Crystal	Space group	Theory	Result
intermetallic HfFe₅	#65	DFT-r2SCAN	unit cell volume 156.4 Å³; number of atoms in the cell 12
intermetallic TaCu₂Al	#99	DFT-PBEsol	unit cell volume 54.91 Å³; number of formula units Z 1; volume per atom 13.73 Å³